First-principles data

Sc2CoCu2 in I4/mmm; DFT (r2SCAN); average Bader volume of Sc 10.8 Å³; average Bader volume of Co 20.9 Å³; average Bader volume of Cu 16.5 Å³
RhNdGe in Pnma; DFT (r2SCAN); average Bader volume of Nd 19.4 Å³; average Bader volume of Rh 21.0 Å³; average Bader volume of Ge 19.3 Å³
Au2RhSr6 in P21/c; DFT (r2SCAN); average Bader volume of Sr 29.6 Å³; average Bader volume of Rh 46.7 Å³; average Bader volume of Au 54.5 Å³
In3Ag5Ba2 in Ibam; DFT (r2SCAN); average Bader volume of Ba 28.4 Å³; average Bader volume of Ag 25.8 Å³; average Bader volume of In 25.9 Å³